YSeF (space group Pnma, no. 62) was studied in r2SCAN, where its unit-cell volume equals 258.0 Å³ and its number of formula units Z equals 4.
LaLuCN2O2 (space group P3m1, no. 156) was studied in mBEEF, where its cell volume V equals 104.0 Å³ and its number of formula units Z equals 1.
Within r2SCAN+D3(BJ)-ATM, FrCdI3 (space group C2/m, no. 12) is found to have a cell volume V of 952.0 Å³ and a number of formula units Z of 4.
TlSr2YCu2O7 (space group P4/mmm) was studied in r2SCAN, where its cell volume (13 atoms) equals 172.2 Å³.
Cu4Ag2Al9 (space group C2, no. 5) was studied in PBEsol, where its unit-cell volume equals 441.2 Å³, its number of atoms in the cell equals 30 and its volume per atom equals 14.71 Å³.
CaPd2As2 (space group I4/mmm, no. 139) was studied in PBEsol, where its cell volume V (Z = 2) equals 185.7 Å³ and its volume per atom equals 18.57 Å³.
LiSi2N3 (space group Cmc2_1, no. 36) was studied in PET-MAD-S 1.6 (machine-learned potential), where its unit-cell volume equals 232.6 Å³ and its number of atoms in the cell equals 24.
Within MACE-MPA-0 (machine-learned potential), Sr2Sb2O5 (space group C2/m, no. 12) is found to have a volume of the unit cell (Z = 2) of 333.0 Å³.
Within TM, GeSi5C5Sn (space group P3m1, no. 156) is found to have a cell volume of 148.8 Å³ and a number of formula units Z of 1.
Within PBEsol, 9R-ZnS (space group R3m, no. 160) is found to have a unit cell volume (hexagonal axes) of 345.9 Å³ and a number of formula units Z of 9.
Within r2SCAN, Y3Ni8Rh (space group R-3m, no. 166) is found to have a unit cell volume (hexagonal axes, 36 atoms) of 520.9 Å³.
Hf3MoC4 (space group R-3m, no. 166) was studied in r2SCAN, where its unit cell volume (hexagonal axes, Z = 3) equals 284.9 Å³.